Q: What does r²SCAN give for triclinic As$_2$Cl$_3$F$_5$Rb$_2$ [P1, No. 1] (remark: doubtful: the cell and its end members may not have kept one structure)?
A: The energy of mixing from RbAsF4 and RbAsCl4 in the C2 structure is -3.504 meV/atom.